Sc8Ru2ZnHg (I4/mmm) was studied in DFT (PBEsol), where its unit-cell volume (24 atoms) equals 482.8 Å³ and its volume per atom equals 20.12 Å³.
Within PET-MAD-S 1.6 (machine-learned potential), Sc$_3$AsS (P2$_1$/m, no. 11) is found to have a unit-cell volume of 203.7 Å³ and a number of atoms in the cell of 10.
PdPtF$_6$ (R$\bar{3}$, no. 148) was studied in r2SCAN meta-GGA, where its unit-cell volume (hexagonal axes) equals 314.2 Å³ and its number of atoms in the cell equals 24.
BaMg$_3$Te$_4$ (P4/mmm, no. 123) was studied in r2SCAN meta-GGA, where its unit-cell volume (8 atoms) equals 254.2 Å³ and its volume per atom equals 31.78 Å³.
BaTe$_2$O$_6$ (Cmcm, no. 63) was studied in HSE06+D3, where its unit-cell volume equals 511.6 Å³ and its number of atoms in the cell equals 36.
Within DFT (PBEsol), LaMn$_3$O$_4$ (Pm$\bar{3}$n, no. 223) is found to have a unit-cell volume of 183.8 Å³, a number of atoms in the cell of 16 and a volume per atom of 11.49 Å³.
Within r2SCAN meta-GGA, Ta$_3$B$_2$C$_2$ (P6$_3$/mmc, no. 194) is found to have a unit-cell volume (14 atoms) of 143.4 Å³.
Within MACE-MPA-0 (machine-learned potential), Co$_3$Pd (C2/m, no. 12) is found to have a unit-cell volume of 195.4 Å³ and a number of atoms in the cell of 16.
Within DFT (PBEsol), Ba$_3$Al$_2$Sn$_2$ (Immm, no. 71) is found to have a unit-cell volume of 483.3 Å³, a number of atoms in the cell of 14 and a volume per atom of 34.52 Å³.
silicon(IV) selenide (Ibam, no. 72) was studied in DFT-LDA (remark: doubtful: it relaxed to a cell whose proportions differ from the given one's by over 8%), where its unit-cell volume equals 310.4 Å³, its number of formula units Z equals 4 and its volume per atom equals 25.87 Å³.
NaRhSe$_2$ (R$\bar{3}$m, no. 166) was studied in DFT-LDA, where its unit-cell volume (hexagonal axes) equals 232.2 Å³ and its number of formula units Z equals 3.
Within r2SCAN+U, HgCoF$_8$ (C2/m, no. 12) is found to have a unit-cell volume of 274.2 Å³, a number of formula units Z of 2 and a volume per atom of 13.71 Å³.
BaMgZn$_2$ (R3m, no. 160) was studied in HSE06 hybrid DFT, where its unit-cell volume (hexagonal axes, 12 atoms) equals 340.6 Å³ and its volume per atom equals 28.38 Å³.
ZrIrAs (P-6m2) was studied in PET-MAD-S 1.6 (machine-learned potential), where its unit-cell volume equals 50.57 Å³ and its number of atoms in the cell equals 3.
sodium monoxide (P6$_3$/mmc, no. 194) was studied in HSE06 hybrid DFT (remark: doubtful: it relaxed to a cell whose proportions differ from the given one's by over 8%), where its unit-cell volume equals 149.2 Å³, its number of formula units Z equals 2 and its volume per atom equals 24.87 Å³.
Within rev-vdW-DF2, ScSbS$_3$ (P2$_1$/m, no. 11) is found to have a unit-cell volume (Z = 2) of 231.3 Å³.